Calculated properties

## PdPtRhCr [P4mm, #99]
PET-OMat-S (machine-learned potential) results
unit cell volume (Z = 1): 56.44 Å³

## CrAlBi2O6 [Pc, #7]
r2SCAN+U results
unit cell volume (20 atoms): 231.2 Å³
volume per atom: 11.56 Å³

## PtFrAtO6 [P312, #149]
DFT (r2SCAN) results
unit cell volume (Z = 1): 173.6 Å³
volume per atom: 19.29 Å³

## InAl2TiO6 [R32]
r2SCAN+U results
unit cell volume (hexagonal axes, 120 atoms): 1429 Å³

## ZnCoHf4 [P4/mmm, #123]
DFT (r2SCAN) results
unit cell volume: 111.9 Å³
number of formula units Z: 1

## Cr3VNb2W2C6 [Pm, #6]
DFT (r2SCAN) results
unit cell volume: 146.1 Å³
number of atoms in the cell: 14

## ZrSe2 [Fm-3m, #225]
rev-vdW-DF2 results
unit cell volume: 282.9 Å³
number of formula units Z: 4

## WMo4 [C2/m]
DFT (r2SCAN) results
unit cell volume: 157.0 Å³
number of formula units Z: 2
volume per atom: 15.70 Å³

## ZnSnO2 [P3m1, #156]
DFT-LDA results
unit cell volume (Z = 1): 59.29 Å³

## InPbAgF6 [P42nm, #102]
DFT (r2SCAN) results
unit cell volume: 310.7 Å³
number of formula units Z: 2

## KScSe2 [R-3m]
r2SCAN+rVV10 results
unit cell volume (hexagonal axes, 12 atoms): 308.2 Å³

## Al3GaP4 [Cm, #8]
AM05 results
unit cell volume: 330.8 Å³
number of atoms in the cell: 16

## ZrTaHfSi6 [P2, #3]
DFT (PBEsol) results
unit cell volume: 138.3 Å³
number of atoms in the cell: 9

## Al4Ru5Ta [P4/mmm, #123]
HSEsol results
unit cell volume: 134.7 Å³
number of atoms in the cell: 10

## GeSi3C4 [Cm]
AM05 results
unit cell volume: 172.2 Å³
number of formula units Z: 2

## AuSrAs [P63/mmc, #194]
DFT (r2SCAN) results
unit cell volume: 148.7 Å³
number of atoms in the cell: 6

## Sn4TiHf3O12 [Pm, #6]
r2SCANh results
unit cell volume: 277.4 Å³
number of atoms in the cell: 20

## RuMnO4 [Cmmm, #65]
r2SCAN+U results
unit cell volume (Z = 2): 120.5 Å³

## PdAu3 [Fmmm, #69]
hybrid DFT (HSE06) results
unit cell volume (Z = 4): 269.6 Å³

## 1T-TiTe2 [P-3m1]
optB86b-vdW results
unit cell volume: 79.27 Å³
number of atoms in the cell: 3
volume per atom: 26.42 Å³

## TiO2(B)
r2SCANh results
unit cell volume: 283.0 Å³
number of formula units Z: 8

## SnGa2Cr12 [I4/m, #87]
DFT (PBEsol) results
unit cell volume: 360.5 Å³
number of atoms in the cell: 30

## Be6Nb2VN9 [P1]
DFT (r2SCAN) results
unit cell volume: 167.9 Å³
number of formula units Z: 1

## sinnerite (Cu6As4S9)
DFT (r2SCAN) results
unit cell volume (38 atoms): 722.0 Å³